compound	functional	remark	result	experiment
thallium fluoride (100) [Pbcm]/cesium hexachloroplumbate(IV) (100) [Fm-3m] interface	r²SCAN+rVV10 with HSE06 band edges	-	valence-band offset (TlF minus Cs2PbCl6) 0.85 eV; conduction-band offset (TlF minus Cs2PbCl6) 1.92 eV	-
R-3m RbSmO2(10-14) on Pm-3m SrTiO3(110)	r²SCAN+rVV10 with HSE06 band edges	4f levels left out	valence-band offset (RbSmO2 minus SrTiO3) 0.922 eV; conduction-band offset (RbSmO2 minus SrTiO3) 2.47 eV	-
calcium metaantimonate (10-11) [P-31m]/InGaN2(010) [Pmc21] [wurtzite (10-10)] interface, fit 3	r²SCAN+rVV10 with HSE06 band edges	-	valence-band offset (CaSb2O6 minus InGaN2) -2.42 eV; conduction-band offset (CaSb2O6 minus InGaN2) 0.793 eV	-
Fm-3m AgCl(100) on F-43m GaAs(110)	r²SCAN+rVV10 with HSE06 band edges	-	valence-band offset (AgCl minus GaAs) -1.99 eV; conduction-band offset (AgCl minus GaAs) -0.939 eV	-
titanium dioxide (101) [I41/amd]/lanthanum aluminate (110) [Pm-3m] interface	r²SCAN+rVV10 with HSE06 band edges	-	valence-band offset (TiO2 minus LaAlO3) -0.22 eV; conduction-band offset (TiO2 minus LaAlO3) -1.50 eV	-
R-3m Bi2Te3(0001) on P4/nmm WO3(001)	r²SCAN+rVV10 with HSE06 band edges	-	valence-band offset (Bi2Te3 minus WO3) 1.75 eV	-
palladium tetrafluoride (110) [Fdd2]/AgCd2GaS4(110) [Pmn21] interface	r²SCAN+rVV10 with HSE06 band edges	-	valence-band offset (PdF4 minus AgCd2GaS4) -0.82 eV; conduction-band offset (PdF4 minus AgCd2GaS4) -0.09 eV	-
P-3m1 HfSe2(0001) on I4/mcm BaTe2(112)	r²SCAN+rVV10 with HSE06 band edges	-	valence-band offset (HfSe2 minus BaTe2) -0.95 eV; conduction-band offset (HfSe2 minus BaTe2) -1.03 eV	-
F-43m CdS(110) on Fd-3m Ge(110)	r²SCAN+rVV10 with HSE06 band edges	-	valence-band offset (CdS minus Ge) -1.90 eV	the interface of Ge with CdS: valence band offset 1.75 eV (in size)
arsenic triselenide (010) [P21/c]/ScAlN2(110) [Pmc21] [wurtzite (10-10)] interface	r²SCAN+rVV10 with HSE06 band edges	-	valence-band offset (As2Se3 minus ScAlN2) 0.36 eV; conduction-band offset (As2Se3 minus ScAlN2) -1.88 eV	-
Ba3As2O8(01-12) [R-3m]/molybdenum trioxide (100) [Pnma] interface	r²SCAN+rVV10 with HSE06 band edges	-	valence-band offset (Ba3As2O8 minus MoO3) 1.87 eV; conduction-band offset (Ba3As2O8 minus MoO3) 4.93 eV	-
Pa-3 RuTe2(100) on Pm-3m SrTiO3(100)	r²SCAN+rVV10 with HSE06 band edges	-	valence-band offset (RuTe2 minus SrTiO3) 1.40 eV; conduction-band offset (RuTe2 minus SrTiO3) -1.24 eV	-
I41/amd ScVO4(100) on R-3c In5Cl9(10-11)	r²SCAN+rVV10 with HSE06 band edges	-	valence-band offset (ScVO4 minus In5Cl9) -1.63 eV; conduction-band offset (ScVO4 minus In5Cl9) -1.17 eV	-
R-3 MgTiO3(01-12) on P21 HfZrO4(10-2) [ferroelectric hafnia (210)]	r²SCAN+rVV10 with HSE06 band edges	-	valence-band offset (MgTiO3 minus HfZrO4) -0.25 eV; conduction-band offset (MgTiO3 minus HfZrO4) -0.70 eV	-
I-42d CdSiAs2(101) on I-42d CdSnP2(101)	r²SCAN+rVV10 with dielectric-dependent hybrid r²SCAN band edges	not checked against measurements	valence-band offset (CdSiAs2 minus CdSnP2) 0.19 eV; conduction-band offset (CdSiAs2 minus CdSnP2) 0.44 eV	-
zinc silicon arsenide (110) [I-42d]/AlInP2(112) [P-4m2] [zincblende (110)] interface, fit 3	r²SCAN+rVV10 with dielectric-dependent hybrid r²SCAN band edges	not checked against measurements	valence-band offset (ZnSiAs2 minus AlInP2) 0.59 eV; conduction-band offset (ZnSiAs2 minus AlInP2) -0.01 eV	-
cadmium tin arsenide (101) [I-42d]/zirconium silicate (100) [I41/amd] interface	r²SCAN+rVV10 with HSE06 band edges	-	valence-band offset (CdSnAs2 minus ZrSiO4) 4.25 eV; conduction-band offset (CdSnAs2 minus ZrSiO4) -2.05 eV	-
lithium bromide (100) [Fm-3m]/sodium chloride (100) [Fm-3m] interface	r²SCAN+rVV10 with HSE06 band edges	-	valence-band offset (LiBr minus NaCl) 1.70 eV; conduction-band offset (LiBr minus NaCl) 1.15 eV	-
zinc sulfide (110) [F-43m]/thulium oxide (110) [Ia-3] interface	r²SCAN+rVV10 with HSE06 band edges	4f levels left out	valence-band offset (ZnS minus Tm2O3) 1.82 eV; conduction-band offset (ZnS minus Tm2O3) -0.424 eV	-
P31c Ge3N4(10-10) on F-43m GaAs(110)	r²SCAN+rVV10 with HSE06 band edges	-	valence-band offset (Ge3N4 minus GaAs) -0.893 eV; conduction-band offset (Ge3N4 minus GaAs) 1.62 eV	-
P-4m2 InGaP2(001) [zincblende (100)] on I-42d ZnGeAs2(100), fit 3	r²SCAN+rVV10	not checked against measurements	valence-band offset (InGaP2 minus ZnGeAs2) -0.44 eV; conduction-band offset (InGaP2 minus ZnGeAs2) 0.35 eV	-
P63/mmc MoSe2(0001) on Cmcm BaPdS2(010)	r²SCAN+rVV10 with HSE06 band edges	-	valence-band offset (MoSe2 minus BaPdS2) -0.38 eV; conduction-band offset (MoSe2 minus BaPdS2) -0.19 eV	-
P-4m2 AlGaAs2(112) [zincblende (110)] on P63/mmc LaSeF(10-10)	r²SCAN+rVV10 with HSE06 band edges	-	valence-band offset (AlGaAs2 minus LaSeF) 1.19 eV; conduction-band offset (AlGaAs2 minus LaSeF) 0.488 eV	-
argon(100) [Fm-3m]/boron suboxide (10-11) [R-3m] interface, fit 3	r²SCAN+rVV10 with HSE06 band edges	-	valence-band offset (Ar minus B6O) -4.44 eV; conduction-band offset (Ar minus B6O) 3.16 eV	-
Fm-3m AgCl(100) on Pnma Sb2Se3(100)	r²SCAN+rVV10 with HSE06 band edges	-	valence-band offset (AgCl minus Sb2Se3) -0.314 eV; conduction-band offset (AgCl minus Sb2Se3) 0.704 eV	-
copper aluminum disulfide (110) [I-42d]/copper gallium sulfide (110) [I-42d] interface	r²SCAN+rVV10 with HSE06 band edges	-	valence-band offset (CuAlS2 minus CuGaS2) -0.30 eV	-
barium calcium tungstate (101) [I4/m]/antimony telluride (0001) [R-3m] interface	r²SCAN+rVV10 with HSE06 band edges	-	valence-band offset (Ba2CaWO6 minus Sb2Te3) -0.151 eV; conduction-band offset (Ba2CaWO6 minus Sb2Te3) 3.88 eV	-
zinc oxide (11-20) [P63mc]/tin monoxide (001) [P4/nmm] interface	r²SCAN+rVV10 with HSE06 band edges	-	valence-band offset (ZnO minus SnO) -1.64 eV; conduction-band offset (ZnO minus SnO) 0.64 eV	-
barium hydride bromide (001) [P4/nmm]/barium stannate (100) [Pm-3m] interface	r²SCAN+rVV10 with HSE06 band edges	-	valence-band offset (BaHBr minus BaSnO3) 0.726 eV; conduction-band offset (BaHBr minus BaSnO3) 2.22 eV	-
SrIn2P2(0001) [P63/mmc]/GST124(0001) [R-3m] interface	r²SCAN+rVV10 with HSE06 band edges	-	valence-band offset (SrIn2P2 minus GeSb2Te4) -0.0629 eV; conduction-band offset (SrIn2P2 minus GeSb2Te4) 0.712 eV	-
Pnna GeAsSe(001) on Pmc21 ScAlN2(010) [wurtzite (10-10)]	r²SCAN+rVV10 with HSE06 band edges	-	valence-band offset (GeAsSe minus ScAlN2) 0.39 eV; conduction-band offset (GeAsSe minus ScAlN2) -1.54 eV	-
zinc telluride (110) [F-43m]/InGaAs2(100) [P-4m2] [zincblende (110)] interface	r²SCAN+rVV10 with HSE06 band edges	-	valence-band offset (ZnTe minus InGaAs2) -0.265 eV; conduction-band offset (ZnTe minus InGaAs2) 1.21 eV	-